Computed values

Within r²SCAN, calcium fluorosilicate [R-3, rhombohedral] is found to have an elastic constant C<sub>15</sub> of -12.1 GPa.

Within r²SCAN, Ag<sub>3</sub>In<sub>3</sub>SnS<sub>8</sub> [R-3m] is found to have an elastic constant C<sub>11</sub> of 122 GPa, an elastic constant C<sub>12</sub> of 48.1 GPa, an elastic constant C<sub>13</sub> of 42.0 GPa, an elastic constant C<sub>33</sub> of 90.0 GPa, an elastic constant C<sub>44</sub> of 11.1 GPa and an elastic constant C<sub>14</sub> of -2.2 GPa.

Ba2Al2Sb3 [C2/m] was studied in r2SCAN+rVV10, where its elastic constant C<sub>11</sub> equals 66.1 GPa, its elastic constant C<sub>12</sub> equals 16.6 GPa, its elastic constant C<sub>13</sub> equals 18.3 GPa, its elastic constant C<sub>22</sub> equals 54.5 GPa, its elastic constant C<sub>23</sub> equals 40.1 GPa and its elastic constant C<sub>33</sub> equals 52.3 GPa.

BaAsF5 [P-1] was studied in r²SCAN, where its elastic constant C<sub>45</sub> equals 2.6 GPa, its elastic constant C<sub>46</sub> equals 1.6 GPa and its elastic constant C<sub>56</sub> equals 3.4 GPa.

Within r²SCAN, Na<sub>3</sub>RuO<sub>4</sub> [C2/m] is found to have an elastic constant C<sub>46</sub> of -0.1 GPa.

Bi<sub>2</sub>WO<sub>4</sub>(TeO<sub>3</sub>)<sub>2</sub> [C2/c] was studied in r2SCAN+rVV10, where its elastic constant C<sub>11</sub> equals 96.6 GPa, its elastic constant C<sub>12</sub> equals 34.5 GPa, its elastic constant C<sub>13</sub> equals 48.0 GPa, its elastic constant C<sub>22</sub> equals 93.5 GPa, its elastic constant C<sub>23</sub> equals 39.6 GPa and its elastic constant C<sub>33</sub> equals 146 GPa.

Within r²SCAN, Sr2ZnIn3 [Cm] is found to have an elastic constant C<sub>44</sub> of 32.5 GPa, an elastic constant C<sub>55</sub> of 24.8 GPa, an elastic constant C<sub>66</sub> of 32.4 GPa, an elastic constant C<sub>15</sub> of 0.6 GPa, an elastic constant C<sub>25</sub> of 5.5 GPa and an elastic constant C<sub>35</sub> of -1.6 GPa.

Within r2SCAN+rVV10, C<sub>11</sub>H<sub>21</sub>O<sub>2</sub>P [P-1] is found to have an elastic constant C<sub>24</sub> of -1.6 GPa, an elastic constant C<sub>25</sub> of -0.9 GPa, an elastic constant C<sub>26</sub> of -1.2 GPa, an elastic constant C<sub>34</sub> of -1.9 GPa, an elastic constant C<sub>35</sub> of -2.3 GPa and an elastic constant C<sub>36</sub> of 1.9 GPa.

Within r²SCAN, PdPtAl<sub>2</sub> [P2<sub>1</sub>] is found to have an elastic constant C<sub>46</sub> of 2.5 GPa.

Within r²SCAN, BaCa5Zn6 [Cmmm] is found to have an elastic constant C<sub>11</sub> of 68.0 GPa, an elastic constant C<sub>12</sub> of 9.4 GPa, an elastic constant C<sub>13</sub> of 22.8 GPa, an elastic constant C<sub>22</sub> of 65.4 GPa, an elastic constant C<sub>23</sub> of 23.8 GPa and an elastic constant C<sub>33</sub> of 50.6 GPa.

Zr<sub>3</sub>CP [Cmcm] was studied in r²SCAN, where its elastic constant C<sub>11</sub> equals 326 GPa, its elastic constant C<sub>12</sub> equals 102 GPa, its elastic constant C<sub>13</sub> equals 93.6 GPa, its elastic constant C<sub>22</sub> equals 236 GPa, its elastic constant C<sub>23</sub> equals 115 GPa and its elastic constant C<sub>33</sub> equals 317 GPa.

Sr<sub>4</sub>Pd<sub>3</sub>Zn [Pmm2] was studied in r²SCAN, where its elastic constant C<sub>44</sub> equals 20.4 GPa, its elastic constant C<sub>55</sub> equals 17.7 GPa and its elastic constant C<sub>66</sub> equals 21.7 GPa.

TiTa6Nb2 [P-3m1] was studied in r²SCAN, where its elastic constant C<sub>11</sub> equals 249 GPa, its elastic constant C<sub>12</sub> equals 159 GPa, its elastic constant C<sub>13</sub> equals 147 GPa, its elastic constant C<sub>33</sub> equals 263 GPa, its elastic constant C<sub>44</sub> equals 52.3 GPa and its elastic constant C<sub>14</sub> equals -5.1 GPa.

VRh<sub>6</sub>Pd [P4/mmm] was studied in r²SCAN, where its elastic constant C<sub>11</sub> equals 390 GPa, its elastic constant C<sub>12</sub> equals 211 GPa, its elastic constant C<sub>13</sub> equals 191 GPa, its elastic constant C<sub>33</sub> equals 406 GPa, its elastic constant C<sub>44</sub> equals 163 GPa and its elastic constant C<sub>66</sub> equals 192 GPa.

Within r2SCAN+rVV10, YOBr [P4/nmm] is found to have an elastic constant C<sub>11</sub> of 154 GPa, an elastic constant C<sub>12</sub> of 37.5 GPa, an elastic constant C<sub>13</sub> of 20.1 GPa, an elastic constant C<sub>33</sub> of 27.8 GPa, an elastic constant C<sub>44</sub> of 19.0 GPa and an elastic constant C<sub>66</sub> of 56.4 GPa.

Within r²SCAN, Ni<sub>2</sub>RhPdSi<sub>2</sub> [P4mm] is found to have an elastic constant C<sub>11</sub> of 269 GPa, an elastic constant C<sub>12</sub> of 202 GPa, an elastic constant C<sub>13</sub> of 172 GPa, an elastic constant C<sub>33</sub> of 376 GPa, an elastic constant C<sub>44</sub> of 92.6 GPa and an elastic constant C<sub>66</sub> of 130 GPa.

Within r2SCAN+rVV10, Ba4Ag4Si2Te9 [Pbam] is found to have an elastic constant C<sub>44</sub> of 18.8 GPa, an elastic constant C<sub>55</sub> of 23.7 GPa and an elastic constant C<sub>66</sub> of 22.4 GPa.

ScAu<sub>2</sub>Zn<sub>2</sub>Ga [P-3m1] was studied in r²SCAN, where its elastic constant C<sub>11</sub> equals 168 GPa, its elastic constant C<sub>12</sub> equals 99.3 GPa, its elastic constant C<sub>13</sub> equals 68.4 GPa, its elastic constant C<sub>33</sub> equals 141 GPa, its elastic constant C<sub>44</sub> equals 1.7 GPa and its elastic constant C<sub>14</sub> equals 2.6 GPa.

CrNi<sub>2</sub>B<sub>4</sub> [Immm] was studied in r²SCAN, where its elastic constant C<sub>44</sub> equals 149 GPa, its elastic constant C<sub>55</sub> equals 149 GPa and its elastic constant C<sub>66</sub> equals 139 GPa.

Ba<sub>8</sub>Sb<sub>5</sub>Te [I-4] was studied in r2SCAN+rVV10, where its elastic constant C<sub>16</sub> equals -0.4 GPa.

Mg<sub>5</sub>VO<sub>6</sub> [C2/m] was studied in r2SCAN+U, where its elastic constant C<sub>11</sub> equals 346 GPa, its elastic constant C<sub>12</sub> equals 86.0 GPa, its elastic constant C<sub>13</sub> equals 79.3 GPa, its elastic constant C<sub>22</sub> equals 345 GPa, its elastic constant C<sub>23</sub> equals 79.0 GPa and its elastic constant C<sub>33</sub> equals 351 GPa.

Within r²SCAN, Sc12Ni6Zn [Im-3] is found to have an elastic constant C<sub>11</sub> of 122 GPa, an elastic constant C<sub>12</sub> of 57.6 GPa and an elastic constant C<sub>44</sub> of 31.2 GPa.

Within r2SCAN+rVV10, NiPd<sub>2</sub>Te<sub>6</sub> [P-31m] is found to have an elastic constant C<sub>11</sub> of 130 GPa, an elastic constant C<sub>12</sub> of 51.1 GPa, an elastic constant C<sub>13</sub> of 37.4 GPa, an elastic constant C<sub>33</sub> of 66.6 GPa, an elastic constant C<sub>44</sub> of 21.4 GPa and an elastic constant C<sub>15</sub> of 9.2 GPa.

SrBPO<sub>5</sub> [P3<sub>1</sub>21] was studied in r²SCAN, where its elastic constant C<sub>11</sub> equals 178 GPa, its elastic constant C<sub>12</sub> equals 64.6 GPa, its elastic constant C<sub>13</sub> equals 40.4 GPa, its elastic constant C<sub>33</sub> equals 240 GPa, its elastic constant C<sub>44</sub> equals 50.5 GPa and its elastic constant C<sub>14</sub> equals 0.5 GPa.

SrMg5Ge2 [Immm] was studied in r²SCAN, where its elastic constant C<sub>44</sub> equals 32.3 GPa, its elastic constant C<sub>55</sub> equals 41.4 GPa and its elastic constant C<sub>66</sub> equals 34.3 GPa.

Within r²SCAN, Sc6GaP2Se3 [C2/m] is found to have an elastic constant C<sub>11</sub> of 185 GPa, an elastic constant C<sub>12</sub> of 34.7 GPa, an elastic constant C<sub>13</sub> of 38.2 GPa, an elastic constant C<sub>22</sub> of 153 GPa, an elastic constant C<sub>23</sub> of 74.3 GPa and an elastic constant C<sub>33</sub> of 153 GPa.

Within r²SCAN, Sr<sub>2</sub>LaSi<sub>6</sub> [P6/mmm] (remark: elastically unstable) is found to have an elastic constant C<sub>11</sub> of 67.6 GPa, an elastic constant C<sub>12</sub> of 82.8 GPa, an elastic constant C<sub>13</sub> of 40.2 GPa, an elastic constant C<sub>33</sub> of 106 GPa and an elastic constant C<sub>44</sub> of 52.1 GPa.

SrAgBiTe<sub>3</sub> [P2<sub>1</sub>/m] was studied in r2SCAN+rVV10, where its elastic constant C<sub>11</sub> equals 42.2 GPa, its elastic constant C<sub>12</sub> equals 25.8 GPa, its elastic constant C<sub>13</sub> equals 29.4 GPa, its elastic constant C<sub>22</sub> equals 75.5 GPa, its elastic constant C<sub>23</sub> equals 23.7 GPa and its elastic constant C<sub>33</sub> equals 65.7 GPa.

BaTaV2O8 [P1] was studied in r2SCAN+U, where its elastic constant C<sub>45</sub> equals -0.4 GPa, its elastic constant C<sub>46</sub> equals 1.3 GPa and its elastic constant C<sub>56</sub> equals 4.9 GPa.

CsLaP<sub>4</sub>O<sub>12</sub> [P2<sub>1</sub>] was studied in r²SCAN, where its elastic constant C<sub>46</sub> equals 4.2 GPa.

Within r²SCAN, Ag<sub>2</sub>In<sub>8</sub>Sn [P-1] is found to have an elastic constant C<sub>44</sub> of 13.6 GPa, an elastic constant C<sub>55</sub> of 3.1 GPa, an elastic constant C<sub>66</sub> of 4.0 GPa, an elastic constant C<sub>14</sub> of -1.7 GPa, an elastic constant C<sub>15</sub> of 0.3 GPa and an elastic constant C<sub>16</sub> of -1.0 GPa.

LaGa<sub>2</sub>Al<sub>2</sub> [I4/mmm] was studied in r²SCAN, where its elastic constant C<sub>11</sub> equals 117 GPa, its elastic constant C<sub>12</sub> equals 58.9 GPa, its elastic constant C<sub>13</sub> equals 57.8 GPa, its elastic constant C<sub>33</sub> equals 119 GPa, its elastic constant C<sub>44</sub> equals 37.1 GPa and its elastic constant C<sub>66</sub> equals 55.6 GPa.